With DFT (r2SCAN), we obtain for tetragonal Ni5GeAs (P4/mmm, no. 123) a unit cell volume (7 atoms) of 83.44 Å³. With MACE-MPA-0 (machine-learned potential), we obtain for Ta3Nb4WC4 (P3m1) a unit cell volume of 165.3 Å³ and a number of formula units Z of 1. Calculations on orthorhombic Ga3In3As2Sb4 (C222, no. 21) with DFT-PBEsol yield a unit cell volume of 558.4 Å³, a number of formula units Z of 2 and a volume per atom of 23.27 Å³. With PBE+D3(BJ), we obtain for orthorhombic ordered InP0.5As0.5 (Pmn21, no. 31) a volume of the conventional unit cell (8 atoms) of 218.2 Å³. With DFT (LDA), we obtain for tetragonal magnesium zinc oxide Mg4ZnO5 (I4/mmm, no. 139) a unit cell volume of 185.9 Å³ and a number of formula units Z of 2. Calculations on Ca2Pd6As3 (P-62m) with SevenNet-0 (machine-learned potential) yield a cell volume of 210.1 Å³ and a number of formula units Z of 1. With PET-OMat-S+D3(BJ) (machine-learned potential), we obtain for monoclinic rubidium bromide RbBr2 (C2/m, no. 12) a cell volume V of 489.5 Å³ and a number of formula units Z of 4. With DFT (LDA), we obtain for 2H-GaAgO2 a unit cell volume of 93.61 Å³, a number of formula units Z of 2 and a volume per atom of 11.70 Å³.